Formula & Symmetry & Method & Result \\
\hline
Ba₅Mo₄SbO₈F₂₁ & No. 1 & DFT-r2SCAN & magnetic moment per formula unit 0.00 μB \\
TaO(PO₄) & No. 9 & DFT-r2SCAN & M_tot 0.00 μB per formula unit \\